{"formula": "monoclinic SnSi₃O₈", "sg": "C2/m, No. 12", "xc": "rigid-ion Morse (force field)", "volume of the unit cell [Å³]": 220.1, "number of formula units Z": 2}
{"formula": "ZrSnTe", "sg": "P4/nmm", "xc": "r²SCAN+rVV10", "unit cell volume (6 atoms) [Å³]": 145.9}
{"formula": "ZnSe", "xc": "PBE+D3", "cell volume V (8 atoms) [Å³]": 181.6}
{"formula": "trigonal Ga₆P₂As₃Sb", "sg": "P3m1, No. 156", "xc": "LDA", "unit cell volume [Å³]": 219.8, "number of atoms in the cell": 12}